First-principles data

| crystal | symmetry | case | method | remark | result |
|---|---|---|---|---|---|
| CrRuFeAl | F-43m | - | PBEsol+DMFT | - | Sommerfeld constant 21.016 mJ/(mol K²) |
| NbCs₂F₆ | P-3m1 | - | DFT-r2SCAN | - | constant-volume heat capacity at 50 K 83.7 J/(mol K); constant-volume heat capacity at 100 K 135.0 J/(mol K); constant-volume heat capacity at 200 K 181.8 J/(mol K); constant-volume heat capacity at 298 K 200.7 J/(mol K); constant-volume heat capacity at 600 K 217.8 J/(mol K); constant-volume heat capacity at 1000 K 222.3 J/(mol K) |
| Ga₂Rh₄VMg | P4/mmm | - | PBEsol+DMFT | - | Sommerfeld constant 25.312 mJ/(mol K²) |
| CH₄CsN₃ (caesium guanidinate) | Pnma | - | r2SCAN+rVV10 | - | constant-volume heat capacity at 50 K 36.0 J/(mol K); constant-volume heat capacity at 100 K 58.5 J/(mol K); constant-volume heat capacity at 200 K 80.1 J/(mol K); constant-volume heat capacity at 298 K 101.7 J/(mol K); constant-volume heat capacity at 600 K 147.6 J/(mol K); constant-volume heat capacity at 1000 K 177.3 J/(mol K) |
| Ti₅Si | R32 | element: Ti | a learned potential, harmonic, at constant volume, without any electrons' part, on a structure that the potential relaxed and DFT didn't | - | harmonic heat capacity at 298 K by a learned potential 134.4 J/(mol K) |
| ZnNi5 | P-62m | - | PBEsol+DMFT | - | Sommerfeld constant 76.68 mJ/(mol K²) |
| SnCrO₂ | P6₃/mmc | - | r2SCAN+U | - | energy above the hull (EAH) 96 meV atom⁻¹; DOS at E_F 0.09 per eV per atom; γ_bare 0.84 mJ/(mol K²); density 6.33 g/cm^3; formation energy with SOC -1.753 eV atom⁻¹ |
| KBr₂Cl₆ | C2/c | - | r2SCAN+rVV10 | - | energy above the hull (EAH) 81 meV atom⁻¹; atomization energy per atom 1.88 eV atom⁻¹; DOS at E_F 0.45 per eV per atom; γ_bare 9.63 mJ/(mol K²); density 2.65 g/cm^3 |
| ScTiNi2 | P4/mmm | - | PBEsol+DMFT | - | Sommerfeld constant 11.404 mJ/(mol K²) |
| PtCoBaP₂ | I-4m2 | same cell size and shape as BaCoNiP₂ | PBEsol+DMFT | - | Sommerfeld constant 16.835 mJ/(mol K²) |
| Sr₂CuAs₂O₈ | C2/m | - | DFT-r2SCAN | - | constant-volume heat capacity at 50 K 57 J/(mol K); constant-volume heat capacity at 100 K 126 J/(mol K); constant-volume heat capacity at 200 K 204 J/(mol K); constant-volume heat capacity at 298 K 246 J/(mol K); constant-volume heat capacity at 600 K 296 J/(mol K); constant-volume heat capacity at 1000 K 313 J/(mol K) |
| amorphous Ta54Al29Ti17 oxide | - | - | r2SCAN+rVV10 | a learned potential made the glass | vibrational contribution to the entropy at 300 K 2.18 k_B per atom; zero-point energy 77.2 meV atom⁻¹ |
| LaCrO4F | C2/m | - | DFT-r2SCAN | - | constant-volume heat capacity at 50 K 35.7 J/(mol K); constant-volume heat capacity at 100 K 72.1 J/(mol K); constant-volume heat capacity at 200 K 112.7 J/(mol K); constant-volume heat capacity at 298 K 133.0 J/(mol K); constant-volume heat capacity at 600 K 159.6 J/(mol K); constant-volume heat capacity at 1000 K 168.7 J/(mol K) |
| Cu₃Pt₂Ni₂ | C2/m | - | DFT-r2SCAN | - | energy above the hull (EAH) 46 meV atom⁻¹; atomization energy per atom 4.71 eV atom⁻¹; DOS at E_F 0.66 per eV per atom; γ_bare 10.85 mJ/(mol K²); density 13.32 g/cm^3; formation energy with SOC -0.084 eV atom⁻¹ |
| GaCr₃C₂ | P6₃/mmc | under uniaxial strain of +1% in the [11-20] direction | PBEsol+DMFT | - | Sommerfeld constant 22.692 mJ/(mol K²) |
| Al₂₄Pt₉Er₄ | P-1 | - | DFT-r2SCAN | 4f levels left out | energy above the hull (EAH) 0.0 meV atom⁻¹; DOS at E_F 0.19 per eV per atom; γ_bare 16.3 mJ/(mol K²); density 8.21 g/cm^3; formation energy with SOC -0.970 eV atom⁻¹ |